Computed values

1. La$_2$HgO$_2$Cl$_4$ (P$\bar{4}$m2): DFT-r2SCAN magnetic moment per formula unit 0.00 μB